{"compound": "I3 Sc1", "space_group": "R-3", "system": "H(i) defect, at the defect's most favorable μ limit", "method": "r2SCAN+rVV10 with HSE06 band edges", "formation energy with Fermi level in mid gap [eV]": 2.04}
{"compound": "Cl6 K1 Mg1 Mo1", "space_group": "P-31c", "method": "r2SCAN+U+rVV10", "electron density of states mass [m_e]": 15, "effective density of conduction states at 300 K [per cm³]": 1.5e+21, "distance to the next conduction band of its spin [eV]": 0.00, "distance to the conduction bottom of the other spin [eV]": 0.34, "hole mass [m_e]": 9.4, "hole density of states mass [m_e]": 9.4}
{"compound": "RbAuTe", "space_group": "Pmma", "method": "r2SCAN", "mean electronic permittivity": 6.20, "mean static permittivity": 9.0, "mean polar phonon [meV]": 11, "mean phonon [meV]": 10}
{"compound": "N2 O1 Ti1 Zn2", "space_group": "Cmc21", "method": "r2SCAN", "electron Frohlich coupling": 1.57, "electron polaron binding [meV]": 110, "electron polaron mass [m_e]": 1.8, "hole Frohlich coupling": 1.92, "hole polaron binding [meV]": 134, "mean longitudinal polar phonon [meV]": 68}
{"compound": "As1 Br6 Cu2 K1", "space_group": "R-3", "method": "r2SCAN+rVV10", "electron mass (in the ab plane) [m_e]": 0.65, "electron mass (along c) [m_e]": 18}
{"compound": "As2 Ba1 Ge2", "space_group": "P42mc", "system": "n-type carriers", "method": "HSE06 with spin–orbit coupling", "Seebeck coefficient at 300 K (doping 1e+18 per cm³) [μV/K]": -462, "Seebeck coefficient at 300 K (doping 1e+19 per cm³) [μV/K]": -269, "Seebeck coefficient at 300 K (doping 1e+20 per cm³) [μV/K]": -112, "Seebeck coefficient at 300 K (doping 1e+21 per cm³) [μV/K]": -24}
{"compound": "C11H24BrNO2", "space_group": "P-1", "method": "r2SCAN+rVV10", "gap slope with pressure [meV/GPa]": 10.9, "calculated gap slope with log volume [eV]": -0.12, "calculated least direct gap slope with log volume [eV]": -0.12, "hydrostatic bulk modulus [GPa]": 11.4}
{"compound": "Ca2 Ge4 Pt3 Sc1", "space_group": "P-4m2", "method": "r2SCAN", "shear modulus [GPa]": 29.3, "Young's modulus [GPa]": 80.4, "Poisson ratio": 0.37, "density [g/cm³]": 8.50, "hydrostatic bulk modulus [GPa]": 102, "universal anisotropy index": 0.33}